{"compound": "ordered Cs0.5Rb0.5Ag3S2", "space_group": "C2/m, No. 12", "method": "HSE06", "formation energy from the elements [eV/atom]": -0.53}
{"compound": "rock-salt YbAs", "method": "rev-vdW-DF2", "formation energy from the elements [eV/atom]": -1.19, "lab value": "formation enthalpy -61.8 kcal/mol, or -1.34 eV/atom (NaCl structure)"}
{"compound": "TaCl3", "space_group": "C2/m, No. 12", "method": "revTPSS", "formation energy from the elements [eV/atom]": -1.17, "lab value": "TaCl3 (phase not stated): formation enthalpy -130.5 kcal/mol (298 K)"}
{"compound": "spinel HgIn2S4", "method": "LAK", "formation energy from the elements [eV/atom]": -0.65}
{"compound": "SnHgS2", "space_group": "R3m", "method": "optB88-vdW", "formation energy from the elements [eV/atom]": -0.43}
{"compound": "CaPtAgAl5", "space_group": "Imm2", "method": "r2SCAN", "formation energy from the elements [eV/atom]": -0.53}
{"compound": "Cr6Al2GaB6", "space_group": "C2/m", "method": "PBEsol", "formation energy from the elements [eV/atom]": -0.46}
{"compound": "BaPbI", "space_group": "R-3m, No. 166", "method": "r2SCAN", "remark": "doubtful: it includes the strain energy of another functional's geometry", "formation energy from the elements [eV/atom]": -1.40}
{"compound": "Ni5CuAl4", "space_group": "P4/mmm, No. 123", "method": "r2SCAN", "formation energy from the elements [eV/atom]": -0.54}
{"compound": "CaCo2GeO6", "space_group": "R-3, No. 148", "method": "r²SCAN+rVV10", "formation energy from the elements [eV/atom]": -2.00}
{"compound": "Cs3AuF8", "space_group": "P63mc, No. 186", "method": "r2SCAN", "formation energy from the elements [eV/atom]": -2.07}
{"compound": "Al3Si4Sb3", "space_group": "Imm2, No. 44", "method": "r²SCAN+rVV10", "formation energy from the elements [eV/atom]": -0.04}
{"compound": "La3LuBeS7", "space_group": "P63, No. 173", "method": "r2SCAN", "formation energy from the elements [eV/atom]": -2.18}
{"compound": "Ga4Sb2O9", "space_group": "Pbam, No. 55", "method": "r2SCAN", "formation energy from the elements [eV/atom]": -1.86}
{"compound": "C14H30N8O4Pt", "space_group": "P-1, No. 2", "method": "r²SCAN+rVV10", "formation energy from the elements [eV/atom]": -0.28}
{"compound": "Cd(BrO3)2·2H2O", "space_group": "P212121, No. 19", "method": "r²SCAN+rVV10", "formation energy from the elements [eV/atom]": -0.56}
{"compound": "Ti3GaAl2", "space_group": "Cmmm, No. 65", "method": "r2SCAN", "formation energy from the elements [eV/atom]": -0.48}
{"compound": "PbPoO3", "space_group": "Pna21", "method": "r²SCAN+rVV10", "formation energy from the elements [eV/atom]": -1.16}
{"compound": "Ta2WReP4", "space_group": "P-6m2, No. 187", "method": "PBEsol", "formation energy from the elements [eV/atom]": -0.67}
{"compound": "Hf4C3S", "space_group": "P63/mmc, No. 194", "method": "r2SCAN", "formation energy from the elements [eV/atom]": -1.28}
{"compound": "ordered HfFeIrIn0.5Ga0.5", "space_group": "P-4m2, No. 115", "method": "r2SCAN", "formation energy from the elements [eV/atom]": -0.48}
{"compound": "MgHfB4", "space_group": "P6/mmm, No. 191", "method": "r2SCAN", "formation energy from the elements [eV/atom]": -0.60}
{"compound": "ordered SrTe0.8Se0.2", "space_group": "C2/m, No. 12", "method": "PBEsol", "formation energy from the elements [eV/atom]": -1.79}
{"compound": "ThRhAs", "space_group": "F-43m, No. 216", "method": "MACE-MPA-0 (machine-learned potential)", "formation energy from the elements [eV/atom]": -1.05}